Calculated properties

crystal; space group; method; result
Y₂Co₂O₇; Fd3̄m; DFT-r2SCAN; "unit cell volume 944.2 Å³; number of atoms in the cell 88"
Na4AlNH4; P3m1; r²SCAN+rVV10; unit cell volume (Z = 8) 983.2 Å³
Te; P4₁; HSE06+D3(BJ); volume of the conventional unit cell (4 atoms) 122.3 Å³
PdSe2; Pa-3; DFT-PBE; "cell volume V 246.3 Å³; number of atoms in the cell 12; volume per atom 20.52 Å³"
Ra2IBr7; P1; DFT-PBEsol; "unit-cell volume 350.0 Å³; number of formula units Z 1"
Ti₅Mo; P3̄m1; EAM (force field); cell volume (Z = 1) 104.7 Å³
Pb₄C₃Ge; Pmm2; rev-vdW-DF2; unit cell volume (Z = 1) 176.7 Å³
alpha-cristobalite GeO₂; P4₁2₁2; SevenNet-l3i5+D3(BJ) (machine-learned potential); cell volume V (Z = 4) 175.0 Å³
pyrite-type PdS₂; -; DFT-PBE; volume of the unit cell (12 atoms) 211.4 Å³
HfS₂; C2/m; HSE06+D3(BJ); "cell volume V 257.8 Å³; number of atoms in the cell 12; volume per atom 21.48 Å³"
Cd2P2Se6; R-3; vdW-DF3-opt2; cell volume (hexagonal axes, 30 atoms) 733.5 Å³
Hf2NbIn; P4/mmm; r²SCAN+rVV10; "unit cell volume 82.52 Å³; number of formula units Z 1; volume per atom 20.63 Å³"
NaSc(SeO₃)₂; Pnma; HSE06+D3; "conventional cell volume 554.0 Å³; number of atoms in the cell 40"
SbNbS₄; I4̄; MACE-MPA-0 (machine-learned potential); unit cell volume (12 atoms) 367.0 Å³
NaPdTl₂; P4/mmm; DFT-r2SCAN; "unit cell volume 91.92 Å³; number of formula units Z 1"
Y₂Cu₇Ga₃; P2/m; DFT-r2SCAN; "unit cell volume 182.8 Å³; number of atoms in the cell 12"